Calculated properties

Calculations on proustite Ag$_3$AsS$_3$ with r2SCAN+SOC yield a undoped Seebeck coefficient (900 K) of 7 μV/K.
With r2SCAN+rVV10, we obtain for ScHfTe4 (P2/m) an elastic constant (C11) of 40.1 GPa, an elastic constant (C12) of 17.1 GPa, an elastic constant (C13) of 17.3 GPa, an elastic constant (C22) of 66.1 GPa, an elastic constant (C23) of 18.1 GPa and an elastic constant (C33) of 66.3 GPa.
With r2SCAN+U+rVV10, we obtain for Mn$_2$TlSbCl$_8$ (No. 12) an electron mass (along b) of 0.58 m_e, an electron mass (at 10° from c) of 0.91 m_e and an electron mass (at 10° from the normal to the bc plane) of 3.5 m_e.
Calculations on Ni$_2$Co$_4$ScLaC$_2$ (No. 139) with DFT-LDA yield a volume of 11.4 Å³ per atom.
Calculations on RhMgKCl$_6$ (No. 149) with r2SCAN+rVV10 yield a quadrupole coupling size (Cl) of 34.4 MHz and a highest NQR line (Cl) of 17.9 MHz.
With r2SCAN with HSE06 band edges, we obtain for F on S's site in AgMg2GaS4 (I-42m) (in the growth that favours it most) a formation energy with Fermi level at valence band top (charge +1) of 0.07 eV, a formation energy with Fermi level at valence band top (charge 0) of 2.28 eV and a formation energy with Fermi level at valence band top (charge -1) of 4.27 eV.
Calculations on C$_{12}$H$_{20}$Cl$_8$N$_2$Ni$_3$O$_2$ (No. 2) with r2SCAN+rVV10 yield a quadrupole coupling size (O) of 9.13 MHz and a highest NQR line (O) of 2.54 MHz.
Calculations on NaCmF$_4$ (No. 143) with HSE yield a calculated least direct gap of 7.46 eV and a calculated band gap with spin-orbit coupling of 6.41 eV.
With DFT-LDA, we obtain for the (110) face of Ni$_3$Ca$_2$O$_8$ (No. 12) (t$_{film}$ = 10.0 Å) a surface electron affinity of 5.23 eV.
Calculations on W$_2$CuGdO$_8$ (No. 2) with r2SCAN shifted to the HSE06 gap yield a refractive index at 589 nm (at 28° from c) of 2.22, a refractive index at 589 nm (at 35° from a) of 2.37 and a refractive index at 589 nm (at 37° from b) of 2.48.
With r2SCAN+D3(BJ)-ATM, we obtain for the (001) face of CdFrI$_3$ (No. 12) (t$_{film}$ = 6.1 Å) a surface ionization energy of 6.16 eV.
Calculations on Rh$_4$Mg$_3$Si (No. 166) with r²SCAN yield an absorption of a small sphere in water (400 to 700 nm) of 21 μm²/μm³ and an absorption of a small sphere in water (700 to 1350 nm) of 6.9 μm²/μm³.
With r2SCAN+D3(BJ)+SOC, we obtain for C$_{10}$H$_6$S$_2$ (No. 2) a hole mass (harmonic mean over directions) of 3.794 m_e.
With r²SCAN, we obtain for Al$_5$CuPdLa (No. 44) an electron phonon coupling lambda of 0.36, a three lowest branches share of lambda of 28 %, a superconducting temperature of 0.13 K, a superconducting temperature anisotropic of 0.15 K, a superconducting temperature by McMillan's formula of 0.15 K and a superconducting temperature by Allen and Dynes formula of 0.15 K.
Calculations on VLiTe$_2$ (No. 194) (+2% equibiaxial strain in (0001), other strain components zero) with r²SCAN yield a lowest optical phonon at the zone centre (negative if imaginary) of 34.04 cm⁻¹.
Calculations on La$_4$O (No. 166) with HSE yield a density of states within about 0.4 eV of the Fermi level of 0.849 states/eV per atom.